{"compound": "film of Sb on GaSb(110)", "method": "DFT-r2SCAN", "interface energy [J/m²]": 0.488}